First-principles data

HSE06 hybrid DFT gives the (001) surface of Ba2TaN3 in C2/c (ending in N over Ba, from the bulk band edges) a conduction band minimum below the vacuum level of 1.38 eV.

MS2 gives a MgCdTe2(1 0 0) slab in Pmn2_1, no. 31 (11.4 Å thick film) a conduction band minimum below the vacuum level of 3.41 eV.

Experimentally, BaO (Fm-3m) has a surface electron affinity of 0.57 eV. r2SCAN meta-GGA predicts that a NiAs-type BaO(10-10) slab in P6_3/mmc, no. 194 (Ba-terminated, with 2 O beneath, from the bulk band edges) has a conduction band minimum below the vacuum level of -1.07 eV.

r2SCAN meta-GGA gives an Ir4Ge5(1 0 4) slab in P-4c2, no. 116 (terminated by 2 Ge, with Ge beneath, from the bulk band edges) a conduction band minimum below the vacuum level of 4.36 eV.

Experiment gives AgCl (Fm-3m) a surface electron affinity of 3 eV. DFT-LDA predicts that an AgCl(1 0 0) slab in P4_2/mnm, no. 136 (3.5 Å thick film) has a conduction band minimum below the vacuum level of 4.22 eV.

HSE06 hybrid DFT gives a MgNiO3(10-14) slab in R-3, no. 148 (O-terminated, with 2 O beneath, from the bulk band edges) a conduction band minimum below the vacuum level of 5.40 eV.

r2SCAN meta-GGA predicts that a Ba3MgPtO6(11-20) slab in R-3c, no. 167 (terminated by 2 Ba, with 2 O beneath, from the bulk band edges) has a conduction band minimum below the vacuum level of -0.21 eV.

r2SCAN meta-GGA gives a stannite Cu2HgGeTe4(1 0 0) slab (12.3 Å thick film) a conduction band minimum below the vacuum level of 4.70 eV.

r2SCAN meta-GGA gives an Ag2SnSe3(0 1 0) slab in Fdd2, no. 43 (12.8 Å thick film) a conduction band minimum below the vacuum level of 4.85 eV.

r2SCAN meta-GGA gives an AgCu2AsS4(1 1 0) slab in I-42m, no. 121 (AgAsS2-terminated, with S beneath, from the bulk band edges) a conduction band minimum below the vacuum level of 5.30 eV.

r2SCAN+rVV10 gives a C22H24CuN4O4(0 1 0) slab in P-1, no. 2 (terminated by H (out of C2H), with CH2, 2 C (out of C2H) and H beneath, from the bulk band edges) a conduction band minimum below the vacuum level of 3.29 eV.

HSE06 hybrid DFT predicts that the (201) surface of Mg4NiO5 in C2/m (ending in half a plane of Ni over O, from the bulk band edges) has a conduction band minimum below the vacuum level of 0.43 eV.

r2SCAN meta-GGA gives a ULa2O6(11-20) slab in P-3m1, no. 164 (5.9 Å thick film) a conduction band minimum below the vacuum level of 3.73 eV.

HSE06 hybrid DFT predicts that the (021) surface of Cu3VTe2Se2 in Cmm2 (ending in 3 Cu over Se, from the bulk band edges) has a conduction band minimum below the vacuum level of 4.86 eV.

r2SCAN meta-GGA gives a TaRuAs(1 1 1) slab in F-43m, no. 216 (As-terminated, with Ru beneath, from the bulk band edges) a conduction band minimum below the vacuum level of 4.45 eV.

HSE06 hybrid DFT gives a Ba2Cu2ThS5(0 0 1) slab in C2/m, no. 12 (S-terminated, with Th beneath, from the bulk band edges) a conduction band minimum below the vacuum level of 3.23 eV.

HSE06 hybrid DFT predicts that the (001) surface of MgSeO3·2H2O in P21/c (ending in O over OH, from the bulk band edges) has a conduction band minimum below the vacuum level of 1.72 eV.

HSE06 hybrid DFT gives a MnInO3(10-11) slab in P6_3/mmc, no. 194 (terminated by a half layer of In, with 2 O beneath, from the bulk band edges) a conduction band minimum below the vacuum level of 3.34 eV.

HSE06 hybrid DFT predicts that a Cs2MgSnTe4(1 0 0) slab in I-42m, no. 121 (13.6 Å thick film) has a conduction band minimum below the vacuum level of 3.59 eV.

DFT-LDA predicts that the (010) surface of Ga2NP in Cm (8.8 Å film) has a conduction band minimum below the vacuum level of 4.62 eV.

r2SCAN+rVV10 predicts that a Mg4Se3S(1 1 0) slab in Pmn2_1, no. 31 (MgS-terminated, with MgSe beneath, from the bulk band edges) has a conduction band minimum below the vacuum level of 2.99 eV.

HSE06+D3 gives a 2D sheet of InAt3 in C2/m, no. 12 (2-layer stack) a conduction band minimum below the vacuum level of 4.31 eV.

r2SCAN+U predicts that a ZnV3O8(1 1 0) slab in Iba2, no. 45 (O-terminated, with O and 2 O beneath, from the bulk band edges) has a conduction band minimum below the vacuum level of 4.81 eV.

HSE06 hybrid DFT predicts that a FeRuO4(1 1 -1) slab in P2_1/c, no. 14 (terminated by 0.25 O (out of O), with O beneath, from the bulk band edges) has a conduction band minimum below the vacuum level of 6.17 eV.

optB88-vdW predicts that the (11-20) surface of Hf2TiSiC4 in P3m1 (5.1 Å film) has a conduction band minimum below the vacuum level of 2.65 eV.

HSE06 hybrid DFT gives an Er(OH)2Cl(1 0 -1) slab in P2_1/m, no. 11 (terminated by Cl (out of OCl), with Er, O (out of OCl) and H beneath, from the bulk band edges) (remark: 4f levels left out) a conduction band minimum below the vacuum level of 3.27 eV.

DFT (PBEsol) predicts that the (11-20) surface of CuZnAs in P63mc (8.2 Å film) has a conduction band minimum below the vacuum level of 4.35 eV.

HSE06 hybrid DFT predicts that a Cs2GeSe3(0 0 1) slab in C2/m, no. 12 (Se-terminated, with Cs beneath, from the bulk band edges) has a conduction band minimum below the vacuum level of 2.53 eV.

HSE06 hybrid DFT predicts that a Sr2(O2)F2(0 0 1) slab in C2/m, no. 12 (F-terminated, with Sr beneath, from the bulk band edges) has a conduction band minimum below the vacuum level of 0.68 eV.

r2SCAN+D3(BJ)-ATM+SOC gives a LiBa2AgP2(11-20) slab in P-6m2, no. 187 (11.1 Å thick film) a conduction band minimum below the vacuum level of 2.45 eV.

HSE06 hybrid DFT predicts that a BaMgNiF6(10-10) slab in P-31c, no. 163 (terminated by Ni (out of MgNi), with a half layer of F, a half layer of F, Mg (out of MgNi) and Ba2F4 beneath, from the bulk band edges) has a conduction band minimum below the vacuum level of 1.10 eV.

r2SCAN+D4 gives the (100) surface of Na4InBr5 in I4/m (9.6 Å film) a conduction band minimum below the vacuum level of 1.74 eV.